formula & space group & theory & result \\
\hline
Ga$_6$N$_2$P$_2$SbAs & #1 & GGA-PBEsol & unit cell volume 218.7 Å³; number of atoms in the cell 12 \\
FeVO$_4$ (iron(III) vanadate) & #152 & r2SCAN+U & unit cell volume (18 atoms) 294.7 Å³; volume per atom 16.37 Å³ \\
ZrCuSi$_2$ & #129 & PET-OMat-S (machine-learned potential) & unit cell volume 124.4 Å³; number of atoms in the cell 8 \\
CsBaIr$_4$As$_4$ & #123 & r²SCAN & unit cell volume 228.3 Å³; number of formula units Z 1 \\
PtAu & #123 & LDA & unit cell volume 31.40 Å³; number of atoms in the cell 2 \\
Sr$_2$Pd$_3$InGe$_4$ & #115 & r²SCAN & unit cell volume (Z = 1) 206.9 Å³ \\
Sr$_2$HfTiO$_6$ & #127 & SevenNet-l3i5 (machine-learned potential) & unit cell volume (20 atoms) 261.3 Å³ \\
CaSc$_3$Zn$_8$ & #47 & r2SCAN+rVV10 & unit cell volume (12 atoms) 211.6 Å³ \\
LaAg$_2$Ga$_2$ & #129 & r²SCAN & unit cell volume (Z = 2) 211.6 Å³ \\
Ti$_2$TeSe$_6$ & #12 & rVV10 & unit cell volume (Z = 2) 456.7 Å³ \\
HfPt$_2$Zn & #59 & r²SCAN & unit cell volume (Z = 2) 127.7 Å³ \\
CaSnTeO$_6$ & #149 & r²SCAN & unit cell volume 121.0 Å³; number of formula units Z 1 \\